Simulation summary

According to r2SCAN, BaCrSe₂ (Cmcm) has a ΔEf of -1.53 eV per atom.
At the PBEsol level, KAgI₂ (Cmc2₁) shows a ΔEf of -0.82 eV per atom.
At the r2SCAN level, LaPt₃Si (P4mm) shows a ΔEf of -1.18 eV per atom.
According to r2SCAN+D4, AcCuOS (Cmme) has a ΔEf of -2.25 eV per atom.
At the vdW-DF3-opt2 level, ilmenite-type KSbO₃ shows a ΔEf of -1.74 eV per atom.
At the r2SCAN level, Sc₂Ti₃CN₄ (R3̄m) shows a ΔEf of -1.67 eV per atom.
At the r2SCAN level, CdTc₂O₄ (Fd3̄m) shows a ΔEf of -1.22 eV per atom.
According to AM05, Heusler ZrCu₂Al has a ΔEf of -0.37 eV per atom.
According to r2SCAN+rVV10, SrICl₃ (R3m) has a ΔEf of -1.71 eV per atom.
At the r2SCAN+rVV10 level, K₂LiAlH₃F₃ (R3m) shows a ΔEf of -1.95 eV per atom.
According to r2SCAN, Cs₁₂Zr₆AsF₃₃ (P1) has a ΔEf of -3.54 eV per atom.
At the MACE-MPA-0 (machine-learned potential) level, MnFePtNi₅ (P4/mmm) shows a ΔEf of -0.14 eV per atom.
At the r2SCAN level, LaOsN3 (R-3c) shows a ΔEf of -0.53 eV per atom.
According to PBEsol, TaMo3 (P4/mmm) has a ΔEf of -0.13 eV per atom.
According to PBE, ZrS₂Cl₂ (C2/m) has a ΔEf of -1.43 eV per atom.
At the r2SCAN+rVV10 level, CsGaSe2-mC16 (C2/c) shows a ΔEf of -1.16 eV per atom.
At the r2SCAN level, MgCuGa (P4/nmm) shows a ΔEf of -0.14 eV per atom.
At the r2SCANh level, Na₂TiO₃ (Cmc2₁) shows a ΔEf of -2.65 eV per atom. When Na2TiO3 (phase not stated) is measured, the formation enthalpy is -1591.2 kJ/mol, or -2.7486 eV/atom (298 K).
At the r2SCAN level, Heusler Pd₂TiSn (Fm3̄m) shows a ΔEf of -0.61 eV per atom.
According to r2SCAN+rVV10, CsF₃ (R3̄m) has a ΔEf of -1.64 eV per atom.
At the r2SCAN level, BiCl (C2/m) shows a ΔEf of -0.74 eV per atom. Experimentally, BiCl (phase not stated) has a formation enthalpy of -31.2 kcal/mol, or -0.676 eV/atom (single crystal, 298 K).
At the r2SCAN level, NaInH₄ (I4₁/a) shows a ΔEf of -0.04 eV per atom.
According to PBE, Li₇Si₃ (C2/m) has a ΔEf of -0.27 eV per atom.
According to r2SCAN, PbZr2O6 (P21/c) has a ΔEf of -2.77 eV per atom.
According to PBE, BaSrCd₄P₄ (C2/m) (remark: doubtful: it includes the strain energy of another functional's geometry) has a ΔEf of -0.59 eV per atom.
According to PBE, CsBa₂Au₃ (P3̄m1) has a ΔEf of -0.55 eV per atom.
At the r2SCAN level, TlBa₂CuO₄ (P4/mmm) shows a ΔEf of -1.75 eV per atom.
According to r2SCAN+rVV10, Na₃AuTe₂ (R3̄c) has a ΔEf of -0.85 eV per atom.
According to r2SCAN, Li2AlBO4 (Pmn21) has a ΔEf of -2.71 eV per atom.
At the PBE level, Pa2Ti (R-3m) shows a ΔEf of 0.06 eV per atom.
At the r2SCAN level, MnFeBeSi (I4̄m2) shows a ΔEf of -0.18 eV per atom.
At the r2SCAN level, Ni₃ZnGaSi (P6̄m2) shows a ΔEf of -0.33 eV per atom.